Simulation summary

According to DFT (PBE), half-Heusler ZrIrSb has a cell volume V (12 atoms) of 257.2 Å³ and a volume per atom of 21.43 Å³. At the AM05 level, KV$_2$O$_4$(IO$_3$)$_3$ [Ima2, orthorhombic] shows a unit cell volume of 1147 Å³, a number of formula units Z of 4 and a volume per atom of 15.09 Å³. According to DFT (PBE), tungsten trisulfide [Pm$\bar{3}$m, cubic] has a unit cell volume of 102.9 Å³ and a number of formula units Z of 1. At the DFT (r2SCAN) level, SrCa2MgAu4 [R-3m] shows a cell volume V (hexagonal axes) of 566.9 Å³, a number of formula units Z of 3 and a volume per atom of 23.62 Å³. According to PET-MAD-S 1.6 (machine-learned potential), ScBi$_2$O$_4$Br [P4/mmm, tetragonal] has a cell volume V of 131.2 Å³, a number of formula units Z of 1 and a volume per atom of 16.40 Å³. At the mBEEF level, Ba$_6$Mg$_6$AsP$_5$H$_6$ [P31m, trigonal] shows a unit cell volume (24 atoms) of 523.9 Å³. According to DFT (PBEsol), CSi$_4$ [R$\bar{3}$m, rhombohedral] has a volume of the unit cell (hexagonal axes) of 470.3 Å³, a number of formula units Z of 6 and a volume per atom of 15.68 Å³. According to Stillinger-Weber (force field), wurtzite zinc selenide has a unit cell volume (4 atoms) of 91.09 Å³. According to HSEsol, Y3AuAl3Si2 [P-62m] has a unit cell volume (9 atoms) of 173.5 Å³. According to r²SCAN+D3(BJ)-ATM, YGaO$_3$ [Pcca, orthorhombic] has a cell volume V of 249.6 Å³, a number of formula units Z of 4 and a volume per atom of 12.48 Å³. According to r²SCANh, La$_8$Ag$_7$AuO$_{16}$ [P$\bar{1}$, triclinic] has a volume of the unit cell (Z = 1) of 619.8 Å³. At the DFT (PBEsol) level, Zr$_2$SiGeO$_8$ [I$\bar{4}$m2, tetragonal] shows a conventional cell volume of 272.2 Å³ and a number of formula units Z of 2. At the rSCAN level, BaInSb [P3m1, trigonal] shows a unit cell volume (Z = 1) of 110.1 Å³ and a volume per atom of 36.69 Å³. At the DFT (r2SCAN) level, alpha-molybdenum disilicide [I4/mmm, tetragonal] shows a unit-cell volume of 80.16 Å³ and a number of formula units Z of 2. At the r²SCAN0 level, Ba$_{24}$Sr$_{11}$CaO$_{36}$ [Pmm2, orthorhombic] shows a cell volume V (72 atoms) of 1407 Å³. At the DFT (PBEsol) level, Pd$_5$InP [P4/mmm, tetragonal] shows a volume of the unit cell (7 atoms) of 106.3 Å³.